First-principles data

Q: What does HSE06 hybrid DFT give for a-Si₀.₅₃Al₀.₃₈Ti₀.₀₉O₁.₀₆N₀.₅ (remark: a learned potential made the glass)?
A: The calculated energy gap including band tails is 3.171 eV.

Task: estimate the HSE06 hybrid DFT result for amorphous Si92Sc8 oxide (remark: a learned potential made the glass).
Answer: calculated energy gap including band tails 6.264 eV

Task: estimate the HSE06 hybrid DFT result for a-SiO₂-Y₂O₃-Al₂O₃ (23.8 mol% Y₂O₃ and 16.1 mol% Al₂O₃, balance SiO₂) (remark: a learned potential made the glass).
Answer: calculated energy gap including band tails 5.842 eV

Q: What does HSE06 hybrid DFT give for a-SiO₂-Ta₂O₅-MgO (24.2 mol% Ta₂O₅ and 22.4 mol% MgO, balance SiO₂) (remark: a learned potential made the glass)?
A: The calculated energy gap including band tails is 4.943 eV.

Q: What does HSE06 hybrid DFT give for a-Si₀.₇₃Y₀.₂₇O₁.₂₄N₀.₄₁ (remark: a learned potential made the glass)?
A: The calculated energy gap including band tails is 4.553 eV.

Q: What does r2SCAN meta-GGA give for a-MgO-SiO₂-Al₂O₃-TiO₂ (36 mol% SiO₂, 12.4 mol% Al₂O₃ and 11.2 mol% TiO₂, balance MgO) (remark: a learned potential made the glass)?
A: The calculated energy gap including band tails is 3.452 eV.

Task: estimate the r2SCAN meta-GGA result for a-Si₀.₆Y₀.₄O₀.₉₄N₀.₅₇ (remark: a learned potential made the glass).
Answer: calculated energy gap including band tails 3.492 eV

Q: What does HSE06 hybrid DFT give for amorphous La₂O₃/Al₂O₃-doped SiO₂ (17.6 mol% La₂O₃ and 3.6 mol% Al₂O₃) (remark: a learned potential made the glass)?
A: The calculated energy gap including band tails is 5.949 eV.